[rev-vdW-DF2] tetragonal AlGaRh4Sc2 [P4/mmm]: conventional cell volume = 119.5 Å³, number of formula units Z = 1
[GGA-PBE] Th2S3-type O3Ti2: unit cell volume (20 atoms) = 184.3 Å³